First-principles data

formula  symmetry  functional  band gap used in the calculation (HSE06 with spin-orbit coupling) [eV]
MgGeP2  I-42d  r2SCAN's bands fitted to HSE06's (with spin-orbit coupling)  2.10
Ag2ZnSiTe4  I-42m  r2SCAN's bands fitted to HSE06's (with spin-orbit coupling)  0.75